DFT results

Crystal, Symmetry, Case, Method, Mask's difference in best focus between two pitches [nm], Contrast of the mask's dense lines [%]
Hf₅Ge₃C, "P6₃/mcm, No. 193", gap: HSE06, "Meep, on r²SCAN", 6.4, 93.7